Computed values

| Crystal | Symmetry | Method | Cell volume V (hexagonal axes) [Å³] | Number of atoms in the cell | Volume per atom [Å³] |
|---|---|---|---|---|---|
| Sr3SiN3 | R-3, no. 148 | MACE-MPA-0+D3(BJ) (machine-learned potential) | 741.5 | 42 | 17.66 |